rhombohedral Li6TlIrO6 (R-3m) by DFT-r2SCAN -> mean atoms-in-molecules (AIM) charge on Li 0.88 e, mean atoms-in-molecules (AIM) charge on Tl 0.63 e, mean atoms-in-molecules (AIM) charge on Ir 1.99 e, mean atoms-in-molecules (AIM) charge on O -1.32 e
hexagonal Zr5Sn3B (P6_3/mcm) by DFT-r2SCAN -> mean atoms-in-molecules (AIM) charge on Zr 1.29 e, mean atoms-in-molecules (AIM) charge on Sn -1.55 e, mean atoms-in-molecules (AIM) charge on B -1.79 e
monoclinic SrAgAs (P2_1/m) by DFT-r2SCAN -> mean atoms-in-molecules (AIM) charge on Sr 1.39 e, mean atoms-in-molecules (AIM) charge on Ag -0.12 e, mean atoms-in-molecules (AIM) charge on As -1.28 e
orthorhombic HfTi2Mn (Immm) by DFT-r2SCAN -> mean atoms-in-molecules (AIM) charge on Hf 0.64 e, mean atoms-in-molecules (AIM) charge on Ti 0.65 e, mean atoms-in-molecules (AIM) charge on Mn -1.94 e